Crystal & Space group & Functional & S$_{vib}$ at 50 K [J/(mol K)] & S$_{vib}$ at 100 K [J/(mol K)] & S$_{vib}$ at 200 K [J/(mol K)] & S$_{vib}$ at 298 K [J/(mol K)] & S$_{vib}$ at 600 K [J/(mol K)] & S$_{vib}$ at 1000 K [J/(mol K)] \\
\hline
Sr$_{3}$Ni$_{2}$O$_{5}$ & Immm & r2SCAN+U & 11 & 54 & 150 & 227 & 385 & 509 \\
AgCuSc2O4 & P-6m2 & r2SCAN & 19.2 & 54.4 & 122.4 & 180.0 & 302.4 & 400.8 \\
Ba$_{2}$CdBr$_{6}$ & P2$_{1}$/c & r2SCAN+rVV10 & 88.2 & 202.5 & 344.7 & 432.0 & 586.8 & 701.1 \\
skutterudite IrP$_{3}$ & - & r2SCAN & 2.8 & 15.2 & 48.0 & 77.2 & 139.6 & 188.8 \\
FeGaRuO6 & P-31c & r2SCAN+U & 6.3 & 31.5 & 96.3 & 156.6 & 290.7 & 399.6 \\
BiZn$_{2}$ScO$_{6}$ & R3 & r2SCAN & 15 & 54 & 140 & 212 & 366 & 488 \\
CsKSiSeS$_{2}$ & C2/m & r2SCAN+rVV10 & 42.6 & 97.2 & 173.4 & 225.6 & 324.6 & 399.6 \\
Pt2GeO6 & C2/m & r2SCAN+rVV10 & 9.9 & 32.4 & 86.4 & 139.5 & 267.3 & 374.4 \\